{"formula": "NaZr6Al6C9Sb2", "sg": "P-3m1", "xc": "r2SCAN+rVV10", "cell volume [Å³]": 336.0, "number of atoms in the cell": 24}
{"formula": "Sc2Rh2TeS", "sg": "P-4m2", "xc": "DFT-r2SCAN", "cell volume [Å³]": 113.9, "number of atoms in the cell": 6}
{"formula": "In3Al2N3P2", "sg": "Cm", "xc": "r2SCAN+rVV10", "cell volume (Z = 2) [Å³]": 331.5}
{"formula": "La2CoTiO6", "sg": "Fm-3m", "xc": "DFT-PBEsol", "cell volume (Z = 4) [Å³]": 454.8, "volume per atom [Å³]": 11.37}
{"formula": "Mg2SeS", "sg": "Pmmn", "xc": "SCAN", "cell volume [Å³]": 180.6, "number of formula units Z": 2, "volume per atom [Å³]": 22.58}
{"formula": "Ir2Cu2Ni", "sg": "R-3m", "xc": "DFT-HSE06", "cell volume (hexagonal axes, 15 atoms) [Å³]": 194.8, "volume per atom [Å³]": 12.98}
{"formula": "A15 Mo3Ga", "xc": "DFT-PBEsol", "cell volume (Z = 2) [Å³]": 118.6, "volume per atom [Å³]": 14.83}
{"formula": "Ga5AlSbP5", "sg": "Cm", "xc": "DFT-PBE", "cell volume [Å³]": 533.4, "number of atoms in the cell": 24, "volume per atom [Å³]": 22.23}
{"formula": "Sr3LaWN5", "sg": "P2_1/c", "xc": "DFT-r2SCAN", "cell volume [Å³]": 730.0, "number of atoms in the cell": 40, "volume per atom [Å³]": 18.25}
{"formula": "AgTeS", "sg": "Cc", "xc": "DFT-r2SCAN", "cell volume (24 atoms) [Å³]": 637.7}
{"formula": "SnGeO4", "sg": "Cmmm", "xc": "DFT-r2SCAN", "cell volume [Å³]": 128.6, "number of formula units Z": 2, "volume per atom [Å³]": 10.72}
{"formula": "Ta3NbMo2", "sg": "P4/mmm", "xc": "PET-OMat-S (machine-learned potential)", "cell volume (6 atoms) [Å³]": 103.8}
{"formula": "BaCrF6", "sg": "R-3m", "xc": "DFT-PBEsol", "cell volume (hexagonal axes, 24 atoms) [Å³]": 328.3}
{"formula": "FeCrTeO6", "sg": "P-42_1m", "xc": "DFT-r2SCAN", "cell volume [Å³]": 190.4, "number of formula units Z": 2, "volume per atom [Å³]": 10.58}
{"formula": "Hg2SiS4", "sg": "I-4", "xc": "MACE-MPA-0 (machine-learned potential)", "cell volume [Å³]": 338.1, "number of formula units Z": 2, "volume per atom [Å³]": 24.15}
{"formula": "VMn2Co5", "sg": "I4/mmm", "xc": "DFT-r2SCAN", "cell volume (16 atoms) [Å³]": 189.0}
{"formula": "SrCaSn2Te4", "sg": "P2/m", "xc": "vdW-DF2", "cell volume (8 atoms) [Å³]": 301.2}
{"formula": "VHfCN", "sg": "P4/mmm", "xc": "SevenNet-l3i5 (machine-learned potential)", "cell volume (4 atoms) [Å³]": 43.41}
{"formula": "Hf2ZrSnO8", "sg": "P-42m", "xc": "DFT-r2SCAN", "cell volume [Å³]": 132.6, "number of formula units Z": 1}
{"formula": "Ir4Mn", "sg": "R-3m", "xc": "DFT-PBEsol", "remark": "not the ground state", "cell volume (hexagonal axes) [Å³]": 202.2, "number of atoms in the cell": 15}
{"formula": "SrBiPO6", "sg": "P312", "xc": "DFT-r2SCAN", "cell volume [Å³]": 121.2, "number of formula units Z": 1}
{"formula": "β-SrBr2", "xc": "DFT-PBEsol", "cell volume [Å³]": 391.3, "number of formula units Z": 4, "volume per atom [Å³]": 32.60}
{"formula": "Mg3Zr3Tl2", "sg": "Amm2", "xc": "DFT (LDA)", "cell volume [Å³]": 336.4, "number of formula units Z": 2}
{"formula": "LiSrBi", "sg": "Pnma", "xc": "DFT-r2SCAN", "cell volume (12 atoms) [Å³]": 348.4}